Computed values

- beta-PbO2 (P4_2/mnm, No. 136): SevenNet-0 (machine-learned potential) unit cell volume (6 atoms) 88.62 Å³
- TiO2-II (Pbcn, No. 60): r2SCAN+rVV10 unit cell volume 121.8 Å³, number of formula units Z 4